Calculated properties

vanadium arsenide [P6<sub>3</sub>/mmc, hexagonal] | GGA-PBEsol | unit cell volume 58.71 Å³ | number of atoms in the cell 4
La<sub>12</sub>Cu<sub>5</sub>AlSi<sub>3</sub>Se<sub>12</sub>S<sub>16</sub> [P1, triclinic] | rev-vdW-DF2 | unit cell volume 1139 Å³ | number of formula units Z 1 | volume per atom 23.24 Å³
Cu<sub>3</sub>Mg(OH)<sub>6</sub>Cl<sub>2</sub> [P-3m1, trigonal] | revTPSS | cell volume V (Z = 1) 195.3 Å³
Ca<sub>3</sub>AgSi<sub>5</sub> [P-62m, hexagonal] | r²SCAN | unit cell volume 189.2 Å³ | number of formula units Z 1
strontium nitride fluoride [Fd-3m, cubic] | PET-MAD-S 1.6 (machine-learned potential) | conventional cell volume 1213 Å³ | number of atoms in the cell 64
Zr<sub>4</sub>AgGa [I422, tetragonal] | r²SCAN | volume of the unit cell (12 atoms) 249.4 Å³
Li<sub>4</sub>Cr<sub>2</sub>H<sub>13</sub> [C2/m, monoclinic] | r²SCAN | volume of the unit cell 303.2 Å³ | number of formula units Z 2
WAs [Pnma] | MS-PBEl | unit cell volume (8 atoms) 128.4 Å³ | volume per atom 16.05 Å³